{"formula": "Y₃P₂Se", "sg": "I4/mmm, no. 139", "xc": "r²SCAN", "L* value": 59, "redness (a*)": -2, "CIE 1976 b* coordinate": -5, "metric chroma C*_ab": 5}